DFT results

When Mn1 Se1 Te1 Zn1 [R3m] is calculated with r²SCAN+rVV10, the phonon free energy at 50 K is 25 meV per atom, the phonon free energy at 100 K is 19 meV per atom, the phonon free energy at 298 K is -41 meV per atom, the phonon free energy at 600 K is -194 meV per atom and the phonon free energy at 1000 K is -457 meV per atom.
When P2 Pd3 S2 Se6 [P-3m1] is calculated with r²SCAN+rVV10, the phonon free energy at 50 K is 36 meV per atom, the phonon free energy at 100 K is 32 meV per atom, the phonon free energy at 200 K is 12 meV per atom, the phonon free energy at 298 K is -18 meV per atom, the phonon free energy at 600 K is -152 meV per atom and the phonon free energy at 1000 K is -388 meV per atom.
When Tb(SO4)F·H2O [P21/c] is calculated with r²SCAN, the phonon free energy at 50 K is 129 meV per atom, the phonon free energy at 100 K is 128 meV per atom, the phonon free energy at 200 K is 120 meV per atom, the phonon free energy at 298 K is 105 meV per atom, the phonon free energy at 600 K is 32 meV per atom and the phonon free energy at 1000 K is -114 meV per atom.
When Eu1 O8 Rb1 S2 [C2/c] is calculated with r²SCAN, the phonon free energy at 50 K is 86 meV per atom, the phonon free energy at 100 K is 83 meV per atom, the phonon free energy at 200 K is 72 meV per atom, the phonon free energy at 298 K is 53 meV per atom, the phonon free energy at 600 K is -36 meV per atom and the phonon free energy at 1000 K is -205 meV per atom.
We ran r²SCAN+rVV10 on tetragonal silver iodide [P4/nmm] and found that its phonon free energy at 50 K is 10 meV per atom, its phonon free energy at 100 K is -2 meV per atom, its phonon free energy at 200 K is -43 meV per atom, its phonon free energy at 298 K is -95 meV per atom, its phonon free energy at 600 K is -300 meV per atom and its phonon free energy at 1000 K is -632 meV per atom.
When Na4LiCe3Se8 [R-3m] is calculated with r²SCAN+rVV10, the phonon free energy at 50 K is 22 meV per atom, the phonon free energy at 100 K is 17 meV per atom, the phonon free energy at 200 K is -8 meV per atom, the phonon free energy at 298 K is -44 meV per atom, the phonon free energy at 600 K is -199 meV per atom and the phonon free energy at 1000 K is -465 meV per atom.
When Ba1 O6 Sr5 [C2/m] is calculated with r²SCAN, the phonon free energy at 50 K is 39 meV per atom, the phonon free energy at 100 K is 36 meV per atom, the phonon free energy at 200 K is 21 meV per atom, the phonon free energy at 298 K is -4 meV per atom, the phonon free energy at 600 K is -123 meV per atom and the phonon free energy at 1000 K is -340 meV per atom.
When Gd3NCl6 [P-1] is calculated with r²SCAN, the phonon free energy at 50 K is 33 meV per atom, the phonon free energy at 100 K is 28 meV per atom, the phonon free energy at 200 K is 7 meV per atom, the phonon free energy at 298 K is -24 meV per atom, the phonon free energy at 600 K is -162 meV per atom and the phonon free energy at 1000 K is -404 meV per atom.
When Ba2 Bi1 O6 Y1 [C2/m] is calculated with r²SCAN, the phonon free energy at 50 K is 49 meV per atom, the phonon free energy at 100 K is 46 meV per atom, the phonon free energy at 200 K is 31 meV per atom, the phonon free energy at 298 K is 8 meV per atom, the phonon free energy at 600 K is -104 meV per atom and the phonon free energy at 1000 K is -310 meV per atom.
When ZnMnF4 [P21/c] is calculated with r²SCAN+U, the phonon free energy at 50 K is 46 meV per atom, the phonon free energy at 100 K is 44 meV per atom, the phonon free energy at 200 K is 31 meV per atom, the phonon free energy at 298 K is 9 meV per atom, the phonon free energy at 600 K is -100 meV per atom and the phonon free energy at 1000 K is -301 meV per atom.
When tin disulfide [Fd-3m] is calculated with r²SCAN, the phonon free energy at 50 K is 38 meV per atom, the phonon free energy at 100 K is 35 meV per atom, the phonon free energy at 200 K is 20 meV per atom, the phonon free energy at 298 K is -6 meV per atom, the phonon free energy at 600 K is -125 meV per atom and the phonon free energy at 1000 K is -343 meV per atom.
We ran r²SCAN+U on TiWO4 [P2/m] and found that its phonon free energy at 50 K is 68 meV per atom, its phonon free energy at 100 K is 67 meV per atom, its phonon free energy at 200 K is 59 meV per atom, its phonon free energy at 298 K is 44 meV per atom, its phonon free energy at 600 K is -39 meV per atom and its phonon free energy at 1000 K is -204 meV per atom.
We ran r²SCAN on BaNp(PO4)2 [C2/c] and found that its phonon free energy at 50 K is 84 meV per atom, its phonon free energy at 100 K is 82 meV per atom, its phonon free energy at 200 K is 72 meV per atom, its phonon free energy at 298 K is 55 meV per atom, its phonon free energy at 600 K is -29 meV per atom and its phonon free energy at 1000 K is -193 meV per atom.
When Au1 Li3 O3 [P4_2/mnm] is calculated with r²SCAN, the phonon free energy at 50 K is 72 meV per atom, the phonon free energy at 100 K is 71 meV per atom, the phonon free energy at 200 K is 63 meV per atom, the phonon free energy at 298 K is 48 meV per atom, the phonon free energy at 600 K is -31 meV per atom and the phonon free energy at 1000 K is -191 meV per atom.
When ordered W0.25Mo0.75Te0.5Se1.5 [P-6m2] is calculated with r²SCAN+rVV10, the phonon free energy at 50 K is 35 meV per atom, the phonon free energy at 100 K is 31 meV per atom, the phonon free energy at 200 K is 15 meV per atom, the phonon free energy at 298 K is -12 meV per atom, the phonon free energy at 600 K is -138 meV per atom and the phonon free energy at 1000 K is -363 meV per atom.
When Fe2 K1 Se3 [Cmcm] is calculated with r²SCAN, the phonon free energy at 50 K is 26 meV per atom, the phonon free energy at 100 K is 19 meV per atom, the phonon free energy at 200 K is -6 meV per atom, the phonon free energy at 298 K is -42 meV per atom, the phonon free energy at 600 K is -197 meV per atom and the phonon free energy at 1000 K is -461 meV per atom.
When B2 Bi1 Ca1 Ga1 O7 [Cmm2] is calculated with r²SCAN, the phonon free energy at 50 K is 87 meV per atom, the phonon free energy at 100 K is 85 meV per atom, the phonon free energy at 200 K is 78 meV per atom, the phonon free energy at 298 K is 64 meV per atom, the phonon free energy at 600 K is -11 meV per atom and the phonon free energy at 1000 K is -162 meV per atom.
When Li2ZrN2 [P-3m1] is calculated with r²SCAN, the phonon free energy at 50 K is 77 meV per atom, the phonon free energy at 100 K is 77 meV per atom, the phonon free energy at 200 K is 71 meV per atom, the phonon free energy at 298 K is 60 meV per atom, the phonon free energy at 600 K is -9 meV per atom and the phonon free energy at 1000 K is -154 meV per atom.
We ran r²SCAN on B4 Tb1 W1 [Pbam] and found that its phonon free energy at 50 K is 86 meV per atom, its phonon free energy at 100 K is 85 meV per atom, its phonon free energy at 200 K is 78 meV per atom, its phonon free energy at 298 K is 66 meV per atom, its phonon free energy at 600 K is -4 meV per atom and its phonon free energy at 1000 K is -149 meV per atom.